When AlO8VW2 (P2/c, monoclinic) is calculated with r²SCAN+U, the ΔHf is -2.46 eV/atom.
When AcNiZn (P-6m2, hexagonal) is calculated with r²SCAN, the electronic density of states at the Fermi level N(EF) is 0.58 per eV per atom.
When an antimony-on-tellurium substitution (Sb_Te) in hexagonal GaTe (P6_3/mmc, hexagonal) is calculated with DD-RSH-CAM, the (0/−) acceptor level above the valence band is 0.04 eV and the (0/−) acceptor level below the conduction band is 1.07 eV.
We ran r²SCAN on Cu3Ga3Se8Si (P-4, tetragonal) and found that its r2SCAN Boltzmann-transport lattice thermal conductivity κl along the best-conducting direction at 300 K is 6.23 W/mK.
We ran r²SCAN on a (001)-oriented surface of AgSn3 (Pmmm, orthorhombic) (remark: perhaps lowered by a distortion) and found that its γ_surf is 0.31 J m⁻².
When CrMoNi8 (P4/m, tetragonal) is calculated with HSE, the lowest optical phonon frequency at Γ (imaginary shown as negative) is 145.2 cm^-1.
When (NH4)2SrFe(CN)6 (P2_1/c, monoclinic) is calculated with r²SCAN+rVV10 (remark: without LO-TO splitting), the highest phonon wavenumber at q = 0 (without LO–TO splitting) is 3371 cm^-1.
When Cr2ErO8Sm (F222, orthorhombic) is calculated with r²SCAN+U, the me* along a is 2.2 m₀, the b-axis electron effective mass is 7.3 m₀ and the electron effective mass along c is 7.5 m₀.
When C4V3Zr (Pm-3m, cubic) is calculated with HSE, the Hill-averaged Poisson ratio is 0.213, the polycrystalline longitudinal sound velocity is 9.667 km s⁻¹, the S-wave velocity of the polycrystalline material is 5.838 km s⁻¹ and the ΘD (elastic) is 898.9 K.
When crystalline Zr3MoC4 on amorphous ZrO2 with 7 O/nm² between them is calculated with r²SCAN with HSE06 band edges (remark: a learned potential made the glass; doubtful), the p-type Schottky barrier is 4.071 eV.
When AgGa3Sr (I-4m2, tetragonal) is calculated with r²SCAN, the number of electrons in occupied 4d states per Ag atom is 9.7, the occupied Ag 4d band centre relative to EF is -5.20 eV, the number of electrons in occupied 4s states per Ga atom is 1.2, the occupied Ga 4s band centre relative to EF is -6.56 eV, the number of electrons in occupied 4p states per Ga atom is 2.5 and the occupied Ga 4p band centre relative to EF is -2.85 eV.
We ran r²SCAN on CaLaRu2Si4 (Pm) and found that its minimum Ru–Si interatomic distance is 2.36 angstrom, its minimum Ca–Si interatomic distance is 2.98 angstrom and its minimum La–Si interatomic distance is 3.07 angstrom.
When Ba4CdO12Ru3 (C2/m, monoclinic) is calculated with r²SCAN, the effective density of states at the valence band edge at 300 K is 8.7e+20 per cm³, the energy offset ΔE to the next same-spin valence band is 0.34 eV and the energy separation between the spin-up and spin-down valence-band maxima is 0.02 eV.
When C6H8N2O3 (C2/c, monoclinic) (pressure: 1.5 GPa) is calculated with HSE06+D3(BJ), the computed smallest direct gap is 4.484 eV.
We ran r²SCAN on pyroxene-type BiGaO3 and found that its high-frequency dielectric constant is 4.78, its lowest Γ-point optical vibrational wavenumber is 23 cm^-1 and its maximum zone-center phonon frequency with LO-TO splitting is 729 cm^-1.
We ran r²SCAN on Cs2Ni3S4 (Fmmm, orthorhombic) (T = 300 K) and found that its median free path of the heat carriers is 11 nm, its thermal-conductivity-weighted median phonon group velocity is 2.0 km s⁻¹ and its median heat-carrier lifetime is 6.1 ps.
When Ga2In (Fd-3m, cubic) is calculated with r²SCAN, the ΔHf is 0.14 eV/atom.
When C14H28MnN2O12S2 (P-1, triclinic) is calculated with r²SCAN+rVV10, the E_hull is 114 meV atom⁻¹, the energy of cohesion is 4.46 eV/atom and the volumetric mass density is 1.65 g/cm³.
When Al3PtTh (I4mm, tetragonal) is calculated with r²SCAN, the modulus of elasticity in shear is 63 GPa and the modulus of elasticity in tension is 161 GPa.
When Cr2LaO8Sr3 (Amm2, orthorhombic) is calculated with r²SCAN+U, the bulk modulus divided by modulus of rigidity is 1.72, the compressional wave velocity is 6.83 km s⁻¹, the transverse acoustic velocity is 3.91 km s⁻¹, the mean sound velocity vm is 4.34 km s⁻¹, the Debye temperature is 549 K and the minimum lattice thermal conductivity κ_min is 1.5 W/mK.
When sillenite-type Bi12O20Si (at the r2SCAN geometry) is calculated with G₀W₀@r²SCAN, plus r²SCAN's shift by spin-orbit coupling, the computed direct gap Eg^dir is 3.73 eV.
We ran the study of a defect (r²SCAN, against HSE06's band edges) on interstitial hydrogen (H_i) in zinc blende SZn (F-43m, cubic) and found that its defect formation energy for a midgap Fermi level, minimized over the allowed atomic chemical potentials is 2.12 eV.
We ran GGA-PBEsol on Nb2VMo (P4/mmm) and found that its electronic DOS in a window of about ±0.2 eV centered on the Fermi energy is 1.165 states/eV per atom, its average vF is 4.660 10⁵ m/s, its isotropic shear modulus μ (Hill approximation) is 42.36 GPa, its VRH-averaged elastic modulus E is 119.0 GPa, its elastic stiffness coefficient c11 is 324.6 GPa and its elastic stiffness coefficient c12 is 146.6 GPa.
We ran HSE on CaCuLaNi (Amm2, orthorhombic) (remark: doubtful: it includes the strain energy of another functional's geometry) and found that its ΔHf is -0.17 eV/atom.